Cu2ZnSnS4 in Ama2 was studied in PET-MAD-S 1.6 (machine-learned potential), where its unit-cell volume (Z = 4) equals 639.4 Å³.